Calculated properties

compound & space group & system & theory & remark & result \\
\hline
Ta2BC & Cmcm, No. 63 & - & DFT-r2SCAN & - & formation energy -0.74 eV/atom \\
Cs3Y3PuS8 & R-3m, No. 166 & - & r2SCAN+rVV10 & - & volume 30.4 Å³/atom \\
Al0.75Ga0.25As0.1875P0.8125/Al0.6875Ga0.3125As0.4375P0.5625 on a (001) GaP substrate & - & - & HSE06 + spin-orbit coupling & - & electron barrier from the first layer into the second 0.056 eV; hole barrier from the first layer into the second -0.230 eV; computed first layer's gap 2.032 eV; computed second layer's gap 1.858 eV \\
β-Si3N4 & - & complex of an oxygen-on-nitrogen substitution and a germanium-on-silicon substitution & DFT-r2SCAN & - & binding energy (positive if they attract) (Ge_Si(0) + O_N(+1) → Ge_Si–O_N(+1)) 0.06 eV \\
antiperovskite MgCo3C & Pm-3m & - & r2SCAN + spin-orbit coupling & - & orbital moments (spins along c, C) -0.003 μB; orbital moments (spins along a, Co) 0.049 μB; orbital moments (spins along a, C) 0.000 μB \\
Rb4HfSe4 & I-42m & +2.25% biaxial strain in the (001) plane & DFT-PBEsol & - & computed smallest direct gap 2.231 eV \\
Mg3MoP4 & Pmn21, No. 31 & - & PBEsol+DMFT & - & largest lasting moment of a d shell in the paramagnet 0.000 μB; largest instantaneous moment of a d shell 1.747 μB \\
SrZr0.25Ge0.75O3/K0.5Ag0.5TaO3 on a (001) K0.5Ag0.5TaO3 substrate & - & - & a dielectric-dependent hybrid + spin-orbit coupling & - & hole barrier from the first layer into the second -0.180 eV; computed first layer's gap 4.562 eV; computed second layer's gap 3.584 eV \\
Sr2CaO3 & P-3m1, No. 164 & - & DFT (LDA) & - & hole mass (harmonic mean over directions) 0.816 m_e; shear modulus (Hill average) 68.27 GPa; Young's modulus (Hill average) 169.8 GPa; elastic constant C11 194.8 GPa; elastic constant C12 64.24 GPa \\
Cs3Y3HfS8 & R-3m, No. 166 & - & r2SCAN+rVV10 & - & field gradient Vzz (Hf) 2.97 ×10²¹ V/m²; field gradient's asymmetry (Hf) 0.00; quadrupole coupling size (Hf) 242 MHz; highest NQR line (Hf) 51.9 MHz \\
K3Ir(CN)6 & Pbcn & - & DFT-r2SCAN & - & electrons per atom (filled shells, K 3p) 6.0; band centre from the valence band top (filled shells, K 3p) -11.12 eV; electrons per atom (filled shells, Ir 5d) 7.5; band centre from the valence band top (filled shells, Ir 5d) -2.70 eV; electrons per atom (filled shells, C 2p) 2.5; band centre from the valence band top (filled shells, C 2p) -2.84 eV \\
double perovskite Sr2MgMoO6 & I4/m, No. 87 & - & DFT-r2SCAN & - & mean on site force constant (Sr) 98 N/m; mean on site force constant (Mg) 183 N/m; mean on site force constant (Mo) 584 N/m; mean on site force constant (O) 199 N/m \\
In2Al2NSb3 & Pmm2 & - & DFT-HSE06 & doubtful: it includes the strain energy of another functional's geometry & formation energy -0.16 eV/atom \\
LaCrOTe2 & Pnma, No. 62 & - & DFT-r2SCAN & - & largest atomic moment 2.63 μB; magnetisation 0.00 T; lead of parallel spins over the best other order -7 meV per magnetic atom \\
Fe3P & I-4, No. 82 & - & r2SCAN+DMFT at 600 K with a fixed double counting & - & magnetic ions' share of the states at the poorer edge of the gap by DMFT, taken as 0 if there is no gap or a wide band sets it 0.00 %; mean lasting moment of the Fe atoms by DMFT 1.06 μB \\
Na4Al4Si19 & R3c & no spin & LAK & - & volume 21.3 Å³/atom \\